HSE06 with spin–orbit coupling gives electron carriers in ZnH2Se2O8 in P2_1/c a maximum S²σ/τ at 300 K of 3.0 ×10¹⁰ W/(m K² s), a maximum S²σ/τ at 600 K of 8.2 ×10¹⁰ W/(m K² s) and a maximum S²σ/τ at 900 K of 15 ×10¹⁰ W/(m K² s). r2SCAN meta-GGA predicts that Y2Ga3Ge in Pmm2 has a formation energy from the elements of -0.76 eV per atom. optB88-vdW gives rock-salt LiF a calculated band-gap energy of 9.23 eV. Measurements on it find a band gap of 14.2 eV. r2SCAN meta-GGA gives ordered IrIn0.2Ga0.8 in P4/mmm an ε_1 at 633 nm of 1.1 and an ε_2 at 633 nm of 15. PET-MAD-S 1.6 (machine-learned potential) predicts that Ta3Ti2W3 in Immm has a V/N of 17.0 Å^3/atom. r²SCAN+rVV10 gives Lu2CCl2 in R-3m a hole effective mass in the ab plane of 1.6 m₀ and a c-axis hole effective mass of 41 m₀. r²SCAN+rVV10 shifted to the HSE06 gap gives La2AgScTe5 in Cmc21 a refractive index n (λ → ∞) of 3.40, an electronic contribution to the dielectric constant of 11.6, an index of refraction at 589 nm of 4.06, a double refraction at long wavelengths of 0.044, a Δn(589 nm) of 0.473 and a threshold energy for direct absorption of 1 per micrometer of 1.13 eV. r2SCAN meta-GGA gives TiAu in P4/mmm a net magnetization of 0.00 μB per atom. r²SCAN+rVV10 gives CeSe2S in P2_1/m a Ce a-axis RMS displacement at 298 K of 0.098 angstrom, a √⟨u_b²⟩ of Ce at 298 K of 0.082 angstrom, a Ce c-axis RMS displacement at 298 K of 0.110 angstrom, a Se a-axis RMS displacement at 298 K of 0.121 angstrom, a √⟨u_b²⟩ of Se at 298 K of 0.132 angstrom and a Se c-axis RMS displacement at 298 K of 0.138 angstrom. r2SCAN meta-GGA predicts that the (201) surface of La2Rh2In in P4/mbm (ending in Rh over La) has a Rh surface-atom displacement along the outward normal, referenced to the slab center of -0.46 angstrom. r²SCAN+rVV10 predicts that ordered Mg0.5Cd0.5S in Pna2_1 has a formation energy from the elements of -1.22 eV per atom. r2SCAN meta-GGA gives SrPd12Si6 in R-3m a DOS at E_F of 0.42 per eV per atom. r2SCAN meta-GGA predicts that Mg5NiAu4 in P4/mmm has an absorption cross section per unit volume of a small sphere in water from 400 to 700 nm of 11 μm²/μm³ and an absorption cross section per unit volume of a small sphere in water from 700 to 1350 nm of 2.6 μm²/μm³. r2SCAN meta-GGA predicts that CsLi2BS3 in Pnma (at T = 300 K) has a 50% quantile of the κ_L-weighted phonon frequency distribution of 44 cm-1 and a 90% quantile of the κ_L-weighted phonon frequency distribution of 265 cm-1. r2SCAN meta-GGA gives the 121Sb Mössbauer spectrum of VNi9Sb2 in P4/mmm a Sb Mössbauer isomer shift with respect to InSb of 3.20 mm/s, a Sb quadrupole interaction eQV_zz of -1.23 mm/s, a Sb-site V_zz of 2.81 ×10²¹ V/m² and an asymmetry parameter of the electric field gradient at Sb of 0.00. r2SCAN meta-GGA gives β1-Cu3Al in Fm-3m (+2% biaxial strain in the (111) plane) a min. optical phonon freq. at Γ (imag. as negative) of 144.6 cm-1.